1. YbBeSi [P63/mmc]: BEEF-vdW net magnetic moment μ 0.00 Bohr magnetons per atom
2. LaMg4Cu [P-62m, no. 189]: r2SCAN meta-GGA net magnetic moment μ 0.00 Bohr magnetons per atom
3. BaSnS3 [C2221, no. 20]: r2SCAN+rVV10 net magnetic moment μ 0.00 Bohr magnetons per atom
4. LaPd2In [Fm-3m, no. 225]: DFT (PBE) net magnetic moment μ 0.00 Bohr magnetons per atom
5. SnMoF5 [C2/c, no. 15]: r2SCAN+U net magnetic moment μ 0.00 Bohr magnetons per atom
6. Ba2H3Cl [P-3m1, no. 164]: r2SCAN meta-GGA net magnetic moment μ 0.00 Bohr magnetons per atom
7. Ag2CuF4 [Cmce, no. 64]: r2SCAN meta-GGA net magnetic moment μ 0.00 Bohr magnetons per atom
8. Sb2O3 [Cc, no. 9]: r2SCAN+rVV10 net magnetic moment μ 0.00 Bohr magnetons per atom
9. Ti2SbTe2 [P-3m1, no. 164]: r2SCAN+rVV10 net magnetic moment μ 0.00 Bohr magnetons per atom
10. NaPd3Si2 [Imma, no. 74]: DFT (PBEsol) net magnetic moment μ 0.00 Bohr magnetons per atom
11. WI2Cl4 [Cm, no. 8]: HSEsol net magnetic moment μ 0.00 Bohr magnetons per atom
12. Cs3PO4 [Pmmn, no. 59]: DFT (PBE) net magnetic moment μ 0.00 Bohr magnetons per atom